| formula | space group | theory | density [g/cm³] | cohesive energy [eV/atom] | states at Fermi level [per eV per atom] |
|---|---|---|---|---|---|
| cubic ordered Hf₀.₅Ti₀.₅Mo | Fm3̄m | r²SCAN | 10.28 | 5.53 | 1.547 |